## GdScO<sub>3</sub>(001) (Pnma)/Sc<sub>2</sub>Te<sub>3</sub>(001) (Fddd) heterointerface
r²SCAN+rVV10 with HSE06 band edges results
remark: 4f levels left out
E<sub>v</sub>(GdScO<sub>3</sub>) - E<sub>v</sub>(Sc<sub>2</sub>Te<sub>3</sub>): -3.60 eV
E<sub>c</sub>(GdScO<sub>3</sub>) - E<sub>c</sub>(Sc<sub>2</sub>Te<sub>3</sub>): 2.36 eV

## Li2SnSe3 (Cc)
HSE06 results
calculated direct gap E<sub>g</sub>^dir: 2.20 eV
density: 3.97 g/cc
energy relative to competing phases: -22 meV atom⁻¹
measured: Li2SnSe3 (monoclinic): density 4.078 g/cm³ (single crystal, calculated from X-ray cell)

## chalcopyrite CuAlSe2 (I-42d), face: (1 1 0)
a search for surface states (r²SCAN) results
calculated combined extension of occupied and unoccupied surface states into the gap: 0.00 eV
calculated energy by which filled surface states extend into the bandgap: 0.00 eV
calculated extent of unoccupied surface states into the band gap: 0.00 eV

## ZrTiAl2 (P4/mmm)
r²SCAN results
Zr 4d contribution to N(E<sub>F</sub>) in states per eV per Zr atom: 0.69
Ti 3d contribution to N(E<sub>F</sub>) in states per eV per Ti atom: 0.76
Al 3p contribution to N(E<sub>F</sub>) in states per eV per Al atom: 0.16

## Ni<sub>15</sub>O<sub>16</sub> (R-3m)
HSE06 results
calculated VBM–CBM gap: 0.00 eV

## C<sub>7</sub>H<sub>5</sub>KOS (C2/c)
r²SCAN+rVV10 results
shortest H–C distance: 1.08 Å
shortest C–O distance: 1.24 Å
smallest carbon–carbon separation d<sub>min</sub>: 1.39 Å
shortest C–S distance: 1.73 Å
shortest K–O distance: 2.62 Å

## Mg<sub>4</sub>Sc<sub>6</sub>HfZr (I4/mmm)
HLE17 results
mean density of states in a window of roughly ±0.4 eV centred on E<sub>F</sub>: 1.258 states/eV per atom

## Sn<sub>3</sub>GeO<sub>8</sub> (Immm)
HSE06 results
electronic dielectric constant: 3.95
refr. index: 1.99
optical birefringence: 0.094
sub-bandgap reflectance: 0.109
α<sub>e</sub>: 16.2 Å³ per formula unit

## YP2 (P21/c)
r²SCAN results
bulk modulus: 87 GPa

## C5H3ClCuNS (P21/c), (100) surface, ending in Cl over H, from the bulk band edges
HSE06 results
valence band maximum below the vacuum level: 4.34 eV

## Sr<sub>4</sub>SiSe<sub>2</sub> (P2<sub>1</sub>/m)
r²SCAN results
average volume per atom: 32.4 A^3/atom

## CoNi<sub>2</sub> (Immm)
r²SCAN results
formation enthalpy: -0.01 eV atom⁻¹